PET-MAD-S 1.6 (machine-learned potential) predicts that W4MoN5 (space group Cm) has a unit cell volume (20 atoms) of 202.3 Å³.
PBEsol gives Rb2TaNbO6 (space group Amm2) a unit cell volume of 264.9 Å³ and a number of formula units Z of 2.
PBEsol gives NbMoSiC3 (space group P3m1) a cell volume V of 147.9 Å³ and a number of atoms in the cell of 12.
r²SCAN gives Fe₃Rh₄Si (space group I4/mmm) a unit cell volume (Z = 2) of 210.4 Å³.